Compound, Space group, Case, Functional, Remark, Result
alpha-cuprous aluminum tetrachloride, -, Cl_i, r²SCAN with HSE06 band edges, further charges may be stable, unpaired electrons (charge 0) 1; unpaired electrons (charge -1) 0.00
YRh4B4, "P4_2/n, #86", -, r²SCAN, -, unscreened plasma energy of free electrons 2.37 eV; least unscreened plasma energy over polarisations 1.89 eV; lowest plasmon 20.52 eV; sunlight absorbed by an opaque piece 48 %; daylight through a 10 nm film 23 %; width of hyperbolic range 0.00 eV
MgCdTe2, "I-42d, #122", -, r²SCAN and r²SCAN+rVV10, signs depend on the cell's orientation, ions' part of the Pockels coefficient (r63) -0.73 pm/V; ions' part of the Pockels coefficient (r41) -0.44 pm/V
VCoGa2, "P4/mmm, #123", -, r²SCAN, -, lowest optical phonon at the zone centre (negative if imaginary) 160.2 cm⁻¹
YNi3Mn2, P6/mmm, -, PBEsol, -, net moment 1.22 μB/atom
antiperovskite Na3OI, -, -, PBEsol, without LO-TO splitting, top optical phonon 313 cm-1
Sn0.61Si0.27In0.12O1.94 glass, -, -, r²SCAN+rVV10, a learned potential made the glass, density 5.481 g/cm³; Young's modulus 104.838 GPa; mean coordination of the cations 5.289; mean bond length 1.989 Å; formation energy -2.042 eV/atom
C6H18Cl4CoN2, "P-1, #2", -, r²SCAN+rVV10 shifted to the HSE06 gap, -, onset of direct absorption at 1 per μm 4.77 eV; calculated onset above band gap 0.00 eV; onset of direct absorption at 10 per μm 6.74 eV; direct absorption at 589 nm 0.00 per μm; efficiency of an ideal solar cell 0.5 μm thick by direct absorption 0.0 %